We ran HSE06 hybrid DFT on VKAsI₆ (space group P312) and found that its sizes of the largest moments within atomic spheres (V) is 2.67 μB.
When Fe₇Ta₂ (space group Fmmm) is calculated with r2SCAN meta-GGA, the magnetisation is 1.52 T and the spin polarisation at Fermi level is -11 %.
We ran r2SCAN + SOC on holes in InTeO₃F (space group P2₁/c) and found that its Seebeck coefficient at 300 K (doping 1e+18 per cm³) is 681 μV/K, its Seebeck coefficient at 300 K (doping 1e+19 per cm³) is 483 μV/K, its Seebeck coefficient at 300 K (doping 1e+20 per cm³) is 287 μV/K and its Seebeck coefficient at 300 K (doping 1e+21 per cm³) is 114 μV/K.
When hexagonal V₂AlC(0001) with a hexagonal Pd₂Si(11-21) overlayer is calculated with r2SCAN+rVV10, the work of separation is 4.45 J/m², the shortest distance across is 2.45 Å and the contact potential is 0.127 eV.
When CoAs₂O₆ (space group P-31m) (at 300 K) is calculated with r2SCAN+U, the cubic forces at classical thermal displacements percent of harmonic is 10, the four phonon percent of heat carrying phonons scattering is 4 and the tunnelling percent of conductivity is 1.
We ran r2SCAN meta-GGA on Ca2Pt4Ge3P (space group P-4m2) and found that its mean Bader charge (Ca) is 1.46 e, its mean Bader charge (Pt) is -0.96 e, its mean Bader charge (Ge) is 0.37 e and its mean Bader charge (P) is -0.19 e.
We ran r2SCAN+rVV10 on Cd3TeS2 (space group Cmc21) and found that its net moment is 0.00 μB per atom.
We ran HSE06 hybrid DFT on GaZn₂Ag (space group R3m) (+3.38% shear strain between [1-100] and [11-20]) and found that its calculated band gap is 0.00 eV.
We ran r2SCAN meta-GGA on Ni₄ZrScB₄C₂ (space group P4/mmm) and found that its shear modulus is 80 GPa and its Young's modulus is 215 GPa.
We ran rSCAN on NbCaNO₂ (space group P4mm) (remark: doubtful) and found that its mean electron mass is 0.68 electron masses.
We ran r2SCAN meta-GGA on Cu₄Y₄K₂S₉ (space group C2/m) and found that its r2SCAN gap without the coupling is 1.06 eV.
We ran r2SCAN+U and HSE06 on langasite NbFe₃Ba₃Si₂O₁₄ (remark: signs depend on the cell's orientation) and found that its piezoelectric strain coefficient (d11) is -7.2 pC/N and its piezoelectric strain coefficient (d14) is 2.7 pC/N.
We ran r2SCAN meta-GGA on Pt9Cu3B5 (space group P-62m) and found that its nearest neighbours (Pt–B) is 2.20 Å and its nearest neighbours (Pt–Cu) is 2.54 Å.
When Cd4Al6O12Te (space group I-43m) is calculated with HSE06 hybrid DFT, the calculated band gap is 3.87 eV.
We ran r2SCAN meta-GGA on MgAg14Ga (space group Amm2) and found that its energy of formation is -0.02 eV per atom.
We ran r2SCAN with HSE06 band edges on Zr(Lu) in lutetium molybdate (Lu₂Mo₃O₁₂) (space group Pbcn) (remark: further charges may be stable) and found that its transition level above valence band (+1/0) is 4.67 eV and its transition level below conduction band (+1/0) is 0.82 eV.
We ran r2SCAN meta-GGA on a Co₉Si₄B₂(001) slab (space group I-42m) (CoB (out of CoB₂) termination above 2 Si and, on the other side, B (out of CoB₂) termination above 2 Si) and found that its mean surface energy is 2.14 J/m² and its mean tensile surface stress averaged over directions is 1.0 N/m.
When holes in tetragonal inverse spinel zinc germanate is calculated with HSE06 + SOC, the Seebeck coefficient at 300 K (doping 1e+18 per cm³) is 724 μV/K, the Seebeck coefficient at 300 K (doping 1e+19 per cm³) is 526 μV/K, the Seebeck coefficient at 300 K (doping 1e+20 per cm³) is 329 μV/K and the Seebeck coefficient at 300 K (doping 1e+21 per cm³) is 146 μV/K.
We ran r2SCAN meta-GGA on Ra3Co2H12 (space group P-3m1) and found that its nearest neighbours (Co–H) is 1.53 Å and its nearest neighbours (Ra–H) is 2.77 Å.
When IrCoTi₂La (space group Cmcm) is calculated with r2SCAN meta-GGA, the density of states within about 0.4 eV of the Fermi level is 0.857 states/eV per atom, the highest zone-centre vibration of the computed cell is 313.0 cm⁻¹ and the energy of mixing from LaTi2Ir2 and LaTi2Co2 in the I4/mmm structure is -10.84 meV/atom.
When Cs3RbK2Bi2 (space group P3m1) is calculated with HSE06 hybrid DFT, the calculated band gap is 0.46 eV.
We ran HSE06 hybrid DFT on the Hf(Ga)–Fe(Ga) complex in β-gallium oxide (space group C2/m) and found that its binding energy (positive if they attract) (Fermi level at the host's own trapped hole's level) is -0.35 eV, its binding energy (positive if they attract) (Fermi level at mid-gap) is 0.05 eV, its binding energy (positive if they attract) (Fermi level at the conduction band's bottom) is 0.62 eV and its binding energy (positive if they attract) (between neutral defects) is 1.01 eV.
We ran r2SCAN+U shifted to the HSE06 gap on Am₂CrSbO₇ (space group Imma) and found that its calculated onset above band gap is 0.18 eV, its onset of direct absorption at 10 per μm is 2.85 eV, its direct absorption at 589 nm is 0.00 per μm and its efficiency of an ideal solar cell 0.5 μm thick by direct absorption is 10.0 %.
When Al₃Na₄Si₃O₁₂Cl (space group P-43n) (at 600 K) is calculated with r2SCAN meta-GGA, the cubic forces at classical thermal displacements percent of harmonic is 20, the four phonon percent of heat carrying phonons scattering is 16 and the tunnelling percent of conductivity is 29.
We ran r2SCAN+rVV10 on KPb4S5 (space group C2/m) and found that its energy of formation is -0.74 eV per atom.
When SiPS (space group Pnma) is calculated with r2SCAN meta-GGA, the density is 2.32 g/cm³, the energy above competing phases is 69 meV/atom and the cohesive energy is 4.06 eV/atom.
We ran r2SCAN meta-GGA on Al₂₀Ti₂La (space group Fd-3m) and found that its permittivity at 633 nm (ε1) is -19 and its permittivity at 633 nm (ε2) is 27.
We ran r2SCAN + SOC on electrons in Li₂Cs₂GeO₄ (space group P-1) and found that its highest power factor over relaxation time (300 K) is 2.7 ×10¹⁰ W/(m K² s), its highest power factor over relaxation time (600 K) is 7.3 ×10¹⁰ W/(m K² s) and its highest power factor over relaxation time (900 K) is 13 ×10¹⁰ W/(m K² s).
When V(Zn) in ordered Cd₀.₈Zn₀.₂S (space group R3m) (in the growth that favours it most) is calculated with r2SCAN with HSE06 band edges (remark: further charges may be stable), the formation energy with Fermi level at valence band top (charge +2) is 0.62 eV, the formation energy with Fermi level at valence band top (charge 0) is 1.95 eV, the formation energy with Fermi level at valence band top (charge -1) is 2.75 eV and the formation energy with Fermi level at valence band top (charge -2) is 3.94 eV.
When Mg5S3Se2 (space group Cm) (+2.4% biaxial strain in the (001) plane) is calculated with HSE06 hybrid DFT, the calculated smallest direct gap is 3.855 eV.
We ran r2SCAN meta-GGA on the (0001) surface of Nb2CS MAX phase (space group P63/mmc) (ending in half a plane of S over Nb) and found that its work function is 5.18 eV.
We ran r2SCAN+rVV10 on monoclinic CuAl(001) with a cubic Rh(100) overlayer and found that its work of separation is 4.73 J/m², its shortest distance across is 2.34 Å and its contact potential is 0.70 eV.